DFT results

## triclinic BeSb2F12 (#1), 121Sb Mössbauer spectroscopy
r2SCAN+rVV10 results
mean isomer shift δ with respect to InSb: 9.54 mm/s